[DFT-r2SCAN] Ba6NiPt (P-31c): unit cell volume = 784.0 Å³, number of formula units Z = 2, volume per atom = 49.00 Å³
[HISS] YSi2 (Fddd): unit cell volume = 453.2 Å³, number of formula units Z = 8, volume per atom = 18.89 Å³
[r2SCAN+rVV10] zinc-blende BP (F-43m): unit cell volume = 93.04 Å³, number of atoms in the cell = 8
[DFT-r2SCAN] Mo2SiO5 (I41/amd): unit cell volume = 395.8 Å³, number of formula units Z = 4
[DFT-r2SCAN] monoclinic BaBiO3 (C2/m): unit cell volume = 331.4 Å³, number of atoms in the cell = 20
[DFT-r2SCAN] Ca8LaPd6 (R-3): unit cell volume (hexagonal axes, 45 atoms) = 1187 Å³
[rev-vdW-DF2] SnPtSe4 (P2/m): unit cell volume (6 atoms) = 139.8 Å³
[r2SCAN+U+rVV10] Rb4Co3I12 (R-3m): unit cell volume (hexagonal axes) = 2134 Å³, number of atoms in the cell = 57